DFT results

crystal, symmetry, case, functional, result
YTiSi2O7, "C2, #5", for T = 300 K, r2SCAN+U, ω at 50% κ_ph accumulation 76 cm⁻¹; ω at 90% κ_ph accumulation 233 cm⁻¹
WTe2, R3m, at 600 K, r2SCAN+rVV10, ω at 50% κ_ph accumulation 47 cm⁻¹; ω at 90% κ_ph accumulation 87 cm⁻¹
Mg2TiSnO6, "R3, #146", for T = 600 K, r²SCAN, ω at 50% κ_ph accumulation 81 cm⁻¹; ω at 90% κ_ph accumulation 217 cm⁻¹
PdBr2, "C2/c, #15", for T = 300 K, r2SCAN+rVV10, ω at 50% κ_ph accumulation 69 cm⁻¹; ω at 90% κ_ph accumulation 111 cm⁻¹
Cu4NiSi2S7, "P1, #1", for T = 300 K, r²SCAN, ω at 50% κ_ph accumulation 37 cm⁻¹; ω at 90% κ_ph accumulation 62 cm⁻¹
ZnMnCrS4, "Imma, #74", for T = 600 K, r²SCAN, ω at 50% κ_ph accumulation 52 cm⁻¹; ω at 90% κ_ph accumulation 140 cm⁻¹
SiAsS, "P-1, #2", for T = 600 K, r2SCAN+rVV10, ω at 50% κ_ph accumulation 52 cm⁻¹; ω at 90% κ_ph accumulation 154 cm⁻¹
Sr2ZnBiSb, Cmc21, at 300 K, r2SCAN+rVV10, ω at 50% κ_ph accumulation 29 cm⁻¹; ω at 90% κ_ph accumulation 95 cm⁻¹
Cs2Gd6N2Te7, "C2/m, #12", for T = 600 K, r2SCAN+rVV10, ω at 50% κ_ph accumulation 28 cm⁻¹; ω at 90% κ_ph accumulation 174 cm⁻¹
Zn(OH)F, "Pnma, #62", for T = 300 K, r²SCAN, ω at 50% κ_ph accumulation 63 cm⁻¹; ω at 90% κ_ph accumulation 173 cm⁻¹
V2Co2GaSb, "I-42d, #122", for T = 300 K, r²SCAN, ω at 50% κ_ph accumulation 73 cm⁻¹; ω at 90% κ_ph accumulation 158 cm⁻¹
CrAsSe3, "Pnma, #62", for T = 300 K, r2SCAN+rVV10, ω at 50% κ_ph accumulation 55 cm⁻¹; ω at 90% κ_ph accumulation 116 cm⁻¹
InGaAsP, R3m, at 300 K, r2SCAN+rVV10, ω at 50% κ_ph accumulation 44 cm⁻¹; ω at 90% κ_ph accumulation 99 cm⁻¹
monoclinic FeNbO4, P2/c, at 600 K, r2SCAN+U, ω at 50% κ_ph accumulation 89 cm⁻¹; ω at 90% κ_ph accumulation 304 cm⁻¹
Cu2HgGeTeS3, Cm, at 300 K, r²SCAN, ω at 50% κ_ph accumulation 25 cm⁻¹; ω at 90% κ_ph accumulation 82 cm⁻¹
Sn2Se3, Cc, at 300 K, r2SCAN+rVV10, ω at 50% κ_ph accumulation 24 cm⁻¹; ω at 90% κ_ph accumulation 74 cm⁻¹
Ca6P3N, "R-3, #148", for T = 300 K, r2SCAN+rVV10, ω at 50% κ_ph accumulation 47 cm⁻¹; ω at 90% κ_ph accumulation 134 cm⁻¹
Ca6ZrS8, Fm-3m, at 600 K, r²SCAN, ω at 50% κ_ph accumulation 66 cm⁻¹; ω at 90% κ_ph accumulation 184 cm⁻¹
SrIn2O4, "Fd-3m, #227", for T = 600 K, r²SCAN, ω at 50% κ_ph accumulation 47 cm⁻¹; ω at 90% κ_ph accumulation 160 cm⁻¹
Ba2Zr6BCl17, "I4/m, #87", for T = 300 K, r2SCAN+rVV10, ω at 50% κ_ph accumulation 27 cm⁻¹; ω at 90% κ_ph accumulation 191 cm⁻¹
MoFeGe, "F-43m, #216", for T = 300 K, r²SCAN, ω at 50% κ_ph accumulation 122 cm⁻¹; ω at 90% κ_ph accumulation 219 cm⁻¹
PbCl2-type EuCl2, -, for T = 300 K, r2SCAN+rVV10, ω at 50% κ_ph accumulation 33 cm⁻¹; ω at 90% κ_ph accumulation 122 cm⁻¹
GaSiPS, "P3m1, #156", for T = 300 K, r2SCAN+rVV10, ω at 50% κ_ph accumulation 79 cm⁻¹; ω at 90% κ_ph accumulation 168 cm⁻¹
Na5Tb4Si4O16F, "I-4, #82", for T = 300 K, r²SCAN, ω at 50% κ_ph accumulation 52 cm⁻¹; ω at 90% κ_ph accumulation 207 cm⁻¹
RbV(HPO3)2, "Cmc21, #36", for T = 300 K, r2SCAN+U, ω at 50% κ_ph accumulation 62 cm⁻¹; ω at 90% κ_ph accumulation 171 cm⁻¹
Be2GeSiAs4, "I-4, #82", for T = 600 K, r²SCAN, ω at 50% κ_ph accumulation 63 cm⁻¹; ω at 90% κ_ph accumulation 136 cm⁻¹
Li5ReO6, "C2/m, #12", for T = 300 K, r²SCAN, ω at 50% κ_ph accumulation 76 cm⁻¹; ω at 90% κ_ph accumulation 314 cm⁻¹
CaIrO3-type MgGeO3, -, for T = 300 K, r²SCAN, ω at 50% κ_ph accumulation 121 cm⁻¹; ω at 90% κ_ph accumulation 418 cm⁻¹
SrHBr, "P4/nmm, #129", for T = 300 K, r²SCAN, ω at 50% κ_ph accumulation 76 cm⁻¹; ω at 90% κ_ph accumulation 113 cm⁻¹
Ba4AgSb3O12, "Im-3m, #229", for T = 300 K, r²SCAN, ω at 50% κ_ph accumulation 77 cm⁻¹; ω at 90% κ_ph accumulation 296 cm⁻¹
CdS, "R3m, #160", for T = 300 K, r2SCAN+rVV10, ω at 50% κ_ph accumulation 36 cm⁻¹; ω at 90% κ_ph accumulation 75 cm⁻¹
rhombohedral Fe2(SO4)3, -, for T = 300 K, r2SCAN+U, ω at 50% κ_ph accumulation 59 cm⁻¹